Computed values

r2SCAN with HSE06 band edges gives Se$_\text{S}$ in lanthanum disulfide (Pnma, #62) (Wyckoff position 4c at (0.1, 0.25, 0.66), growth conditions giving the defect its lowest formation energy) a defect formation energy at the valence band maximum (q = +2) of 0.80 eV, a defect formation energy at the valence band maximum (q = +1) of 0.38 eV and a defect formation energy at the valence band maximum (q = 0) of 0.06 eV.
r2SCAN shifted to the HSE06 gap gives Sr$_2$MgHfS$_5$ (Cmc2$_1$, #36) a n (E ∥ a, λ = 589 nm) of 2.53, a refractive index n$_b$ at 589 nm of 2.51 and a refractive index at 589 nm for light polarized along c of 2.37.